Calculated properties

When VMnCoGa (P-43m, no. 215) is calculated with r²SCAN, the theoretical energy band gap is 0.00 eV.

We ran r²SCAN on LiAgGaF5 (C2/c, no. 15) and found that its theoretical energy band gap is 3.07 eV.

We ran HSE06 on K2LiPt2O6 (C2/m, no. 12) and found that its theoretical energy band gap is 0.18 eV.

We ran LDA on TaTiN2 (P-62m) and found that its theoretical energy band gap is 0.00 eV.